DFT results

With DFT-PBEsol, we obtain for TiGe2O6 [P-31m, no. 162] (on the lattice of TiSn2O6) a lowest ω_opt(Γ) (< 0 if imaginary) of -278.6 cm-1, a one-third of the trace of the high-frequency dielectric tensor of 7.099, a polarization-averaged long-wavelength refractive index of 2.664 and a double refraction (n_e − n_o) of 0.070. With HSE06 + spin-orbit coupling, we obtain for n-type conduction in HgAs2O6 [P-31m, no. 162] a thermopower at 600 K for a doping level of 1e+18 cm⁻³ of -403 μV K⁻¹, a thermopower at 600 K for a doping level of 1e+19 cm⁻³ of -212 μV K⁻¹ and a thermopower at 600 K for a doping level of 1e+20 cm⁻³ of -69 μV K⁻¹.